First-principles data

In5P3Te3 (space group Pmm2) by r2SCANh -> total magnetic moment per formula unit 0.00 μB
Cs2NiO2 (space group I4/mmm) by r2SCAN+U -> total magnetic moment per formula unit 0.00 μB
Bi2RuNiO6 (space group P4/mmm) by DFT-LDA (remark: another spin order may be lower) -> total magnetic moment per formula unit 2.25 μB
Ca3NiTa2O9 (space group P-3m1) by PBE+U (remark: another spin order may be lower) -> total magnetic moment per formula unit 2.00 μB